DFT results

## C5H9N2O8Tb (C2221)
r2SCAN+rVV10 results
remark: 4f levels left out
convex hull distance ΔE$_{hull}$: 127 meV per atom
D$_{calc}$: 2.48 g cm⁻³

## Tl3Y3UTe8 (R-3m)
r2SCAN+rVV10 results
convex hull distance ΔE$_{hull}$: 31 meV per atom
cohesive energy: 4.25 eV atom⁻¹
D$_{calc}$: 6.56 g cm⁻³
heat of formation with spin-orbit effects included: -1.139 eV atom⁻¹